PBE+U run on AgCdFeF6 in P321 finished: unit cell volume (27 atoms) = 408.8 Å³, volume per atom = 15.14 Å³
r2SCAN+D3(BJ) run on Cs2Li2Cd2Se3S in C2 finished: volume of the unit cell = 545.6 Å³, number of formula units Z = 2
MACE-MPA-0 (machine-learned potential) run on CsPrCdSe3 in Cmcm finished: unit cell volume (Z = 4) = 829.6 Å³
r2SCAN+U run on Ca3CeAgV3O13 in P-1 finished: conventional cell volume (42 atoms) = 565.3 Å³
rev-vdW-DF2 run on NbWS4 in R3m finished: volume of the conventional unit cell (hexagonal axes, Z = 3) = 330.8 Å³, volume per atom = 18.38 Å³
PBEsol run on Mg3Pb3Se5Te in P3m1 finished: cell volume V = 387.7 Å³, number of formula units Z = 1
PBE+D3(BJ) run on wurtzite AlAs in P63mc finished: volume of the unit cell (4 atoms) = 91.28 Å³
HSE06 run on SrLaPt2Zn2 in P-3m1 finished: unit-cell volume (Z = 1) = 140.9 Å³